Calculated properties

* CaSe$_2$ (C2/c): DFT (PBEsol) cell volume V 298.4 Å³, number of formula units Z 4
* Hf$_3$TaAs$_2$Te$_3$ (R3m): r²SCAN+rVV10 cell volume (hexagonal axes) 635.6 Å³, number of atoms in the cell 27, volume per atom 23.54 Å³